DFT-r2SCAN run on triclinic distrontium divanadate finished: average atomic basin volume of strontium from Bader analysis = 16.9 Å³, average atomic basin volume of vanadium from Bader analysis = 7.5 Å³, average atomic basin volume of oxygen from Bader analysis = 15.9 Å³
DFT-r2SCAN run on TiAu8Zn2 (C2/m) finished: average atomic basin volume of titanium from Bader analysis = 10.0 Å³, average atomic basin volume of gold from Bader analysis = 18.8 Å³, average atomic basin volume of zinc from Bader analysis = 11.5 Å³